Computed values

Formula  Symmetry  Functional  Elastic stiffness constant C11 [GPa]  Elastic stiffness constant C12 [GPa]  Elastic stiffness constant C44 [GPa]
TaRuRhZn  F-43m  r²SCAN  373  184  130